{"formula": "Mg2Cd2HgTe5", "sg": "R3m", "case": "-2.4% biaxial strain in the (0001) plane", "xc": "HSEsol+SOC", "theoretical band gap Eg [eV]": 1.05}
{"formula": "C5H12BrNO", "sg": "P2_1/m, no. 11", "xc": "HSE06", "theoretical band gap Eg [eV]": 6.30}
{"formula": "SrGeF6", "sg": "R-3m", "xc": "SCAN", "theoretical band gap Eg [eV]": 6.58}
{"formula": "Zn2PdCl6", "sg": "C2/c, no. 15", "xc": "HSE06", "theoretical band gap Eg [eV]": 3.17}